crystal, symmetry, system, method, remark, result
Cl2IMnNa, P21/m, -, DFT-HSE06, -, magnitude of the largest Mn magnetic moment within atomic spheres 4.39 Bohr magnetons
Cs2NiRhS4, P2/c, -3% uniaxial strain along [010], SevenNet-l3i5 (machine-learned potential), -, volume 22.8 A^3/atom
NaCrPo2, P-3m1, -, r2SCAN+rVV10, -, magnetisation μ0M 0.31 T; spin polarization at EF 99 %
Na2Pt2CuAg, C2/m, (10-1) surface, DFT-r2SCAN, "on (10−1), O next to Ag and Na, H to Pt", dissociation barrier of adsorbed H2O (r2SCAN) 0.48 eV; r2SCAN TS energy for H2O dissociation relative to the gas-phase molecule and clean surface -0.19 eV; DFT-r2SCAN energy of side-by-side H2O dissociation products -0.79 eV
Hg4STe3, P-43m, -, DFT (LDA), doubtful: it includes the strain energy of another functional's geometry, ΔE_mix vs. F-43m HgTe and F-43m HgS 22.61 meV per atom
SrW2O6, C2/m, "(001) surface, ending in half a plane of Sr over 3 O", r2SCAN+U, -, magnetization integrated within the sphere around each topmost W atom 0.43 Bohr magnetons
Br2O2Pb, C2/m, -, r2SCAN+rVV10, -, net magnetization 0.00 μB/atom
FePd8, I4/mmm, -, DFT-r2SCAN, -, minimum Pd–Pd interatomic distance 2.69 Å; Fe–Pd nearest-neighbor distance 2.72 Å
AsGa4P3, P-43m, As 3d5/2 photoelectron line, DFT-HSE06, -, core-electron binding energy (CEBE) measured from the VB top 39.85 eV
Pd2SnTe3, P-3m1, -, r2SCAN+rVV10, -, free-carrier plasma energy without interband screening 4.24 eV; minimum unscreened plasma energy over polarizations 3.94 eV; lowest bulk plasmon energy 17.10 eV; −Re(ε)/Im(ε) at a wavelength of 633 nm 0.63; solar-weighted absorptance of an optically thick sample 30 %; fraction of daylight transmitted by a 10-nm-thick film 21 %
Al2GeSe, I-42d, -, DFT-r2SCAN, -, band center ε_4p − E_VBM of occupied Se states -3.99 eV
CdMg2O7Zn4, R3m, -, DFT-r2SCAN, -, lattice constant a 3.261 Å; unit cell dimension c 56.68 Å; calculated density 5.101 g/cm^3; average nearest-neighbor distance 1.979 Å; shortest O nearest-neighbour distance 1.947 Å; largest O–ligand distance in the first coordination shell 2.212 Å
Al5Ni4Pt, P4/mmm, -, DFT-PBEsol, -, bulk modulus B0 179 GPa
MgV2O6, Amm2, "(100) surface, ending in half a plane of VO over 2 O, from the bulk band edges", DFT-HSE06, -, CBM depth below vacuum 5.48 eV
C13H18N4O3, C2/c, -, DFT-HSE06, -, calculated Eg 4.42 eV
Ga3In2P4Sb, R3m, "+1.6% biaxial strain in the (0001) plane, other dimensions held", DFT-PBEsol, -, lowest zone-center optical phonon frequency (negative if imaginary) 37.83 cm^-1
Cs3F9RbTl2, P-3m1, -, DFT-r2SCAN, -, formation energy per atom -2.53 eV atom⁻¹
PdS4Se2Ta2, C2/m, at 300 K, r2SCAN+rVV10, -, frequency ω at which the normalized cumulative κL of 100 nm grains reaches 50% 62 cm^-1; frequency ω at which the normalized cumulative κL of 100 nm grains reaches 90% 154 cm^-1
ilmenite-type NaNbO3, R-3, (10-14) surface, DFT (LDA), -, surface energy γ 0.68 J/m2
CoCuZnZr, F-43m, -, MACE-MPA-0 (machine-learned potential), -, volume 14.5 A^3/atom
AsBi2Ca6P, P21/c, -, r2SCAN+rVV10, -, "density-of-states mass of conduction electrons 0.22 m₀; effective density of states at the conduction band edge at 300 K 2.7e+18 cm^-3; splitting between the lowest and second-lowest conduction bands 0.02 eV; effective mass of a hole (m*h) 0.65 m₀; m*_DOS,h 0.71 m₀; effective density of states in the valence band at 300 K 1.5e+19 cm^-3"
AgHg2Te4Tl, I-42m, -, r2SCAN+rVV10, -, formation energy per atom -0.14 eV atom⁻¹
molybdenum ditelluride (MoTe2), P-6m2, "2D form, 1 layer", DFT (LDA), -, cleaving energy 0.18 J/m2
CdZn4O5, I-4m2, "Zn vacancy, site 4e at 0 0 0.2", DFT-HSE06, further charges may be stable, transition level ε(-/2+) measured from the VBM 0.58 eV; transition level ε(-/2+) measured down from the CBM 1.30 eV; transition level ε(2-/-) measured from the VBM 1.18 eV; transition level ε(2-/-) measured down from the CBM 0.70 eV